Computed values

| Formula | Space group | Theory | Remark | Calculated optical band gap (G0W0-BSE) [eV] | Lowest direct exciton energy (G0W0+BSE) [eV] | Calculated exciton binding energy included in the optical gap [eV] |
|---|---|---|---|---|---|---|
| Ba4Ta2O9 | P63/m | G0W0 with the Bethe-Salpeter equation (from r2SCAN) | - | 5.11 | 5.15 | 0.98 |
| Ra₂DyNbO₆ | #225 | G0W0 with the Bethe-Salpeter equation (from r2SCAN) | 4f levels left out | 4.09 | 4.09 | 0.76 |